{"formula": "La2SiO5", "sg": "C2/c", "xc": "r2SCAN", "F_vib(50 K) [meV atom⁻¹]": 68, "F_vib(100 K) [meV atom⁻¹]": 66, "F_vib(200 K) [meV atom⁻¹]": 55, "F_vib(298 K) [meV atom⁻¹]": 36, "F_vib(600 K) [meV atom⁻¹]": -58, "F_vib(1000 K) [meV atom⁻¹]": -237}
{"formula": "a-InGaZnO4", "case": "substitutional rhenium on the indium site, site average, EF = 0 at the VBM, chemical potentials from hcp Re and tetragonal In", "xc": "r2SCAN", "remark": "the same calculation in HSE06 failed its lab check; a learned potential made the glass; only 2 of 6 sites gave a value", "defect formation energy E_f in the 0 charge state [eV]": 3.12}
{"formula": "monoclinic C20H12MnN2O4", "sg": "#15", "xc": "r2SCAN+rVV10", "F_vib(50 K) [meV atom⁻¹]": 195, "F_vib(100 K) [meV atom⁻¹]": 194, "F_vib(200 K) [meV atom⁻¹]": 189, "F_vib(298 K) [meV atom⁻¹]": 180, "F_vib(600 K) [meV atom⁻¹]": 134, "F_vib(1000 K) [meV atom⁻¹]": 35}
{"formula": "orthorhombic La2Mg4RhIr", "sg": "#38", "xc": "r2SCAN", "imaginary part of the dielectric constant due to interband transitions at 0.5 eV": 60, "imaginary part of the dielectric constant due to interband transitions at 0.75 eV": 38, "imaginary part of the dielectric constant due to interband transitions at 1 eV": 24, "imaginary part of the dielectric constant due to interband transitions at 1.25 eV": 21, "imaginary part of the dielectric constant due to interband transitions at 1.5 eV": 22, "imaginary part of the dielectric constant due to interband transitions at 2 eV": 18}
{"formula": "WSTe", "case": "Bi substituting for Te in a sheet, 1 in 12", "xc": "PBEsol", "EA [eV]": 4.65}
{"formula": "β-GeS2", "sg": "#14", "case": "substitutional arsenic on the germanium site, Wyck. 4e, frac. coords 0.34 0.5 0.7, defect's lowest-energy growth limit", "xc": "r2SCAN+rVV10 with HSE06 band edges", "formation energy ΔEf with the Fermi level at the center of the bandgap [eV]": 1.00}
{"formula": "LaMnGa3", "sg": "I-4m2", "xc": "r2SCAN", "density of states at the Fermi level [per eV per atom]": 0.36}
{"formula": "monoclinic BeICl", "sg": "#12", "xc": "r2SCAN+rVV10", "energy above the convex hull [meV atom⁻¹]": 30, "cohesion energy [eV atom⁻¹]": 3.37, "mass density [g/cm^3]": 3.30, "heat of formation with spin-orbit effects included [eV atom⁻¹]": -1.138}
{"formula": "monoclinic Na3Y2TiTe6", "sg": "#12", "xc": "r2SCAN+rVV10", "calculated bandgap [eV]": 0.59}
{"formula": "orthorhombic Zr4V2Ge5", "sg": "#72", "xc": "PET-OMat-S (machine-learned potential)", "lowest zone-center optical phonon frequency (negative if imaginary) [1/cm]": 77.49}
{"formula": "cubic CsTaO3", "xc": "GLLB-SC", "calculated bandgap [eV]": 3.61}
{"formula": "monoclinic BaYAuTe3", "sg": "#11", "xc": "r2SCAN+rVV10", "elastic stiffness constant C44 [GPa]": 14.4, "elastic stiffness constant C55 [GPa]": 14.5, "elastic stiffness constant C66 [GPa]": 34.8, "elastic stiffness constant C15 [GPa]": -4.6, "elastic stiffness constant C25 [GPa]": -2.2, "elastic stiffness constant C35 [GPa]": 1.4}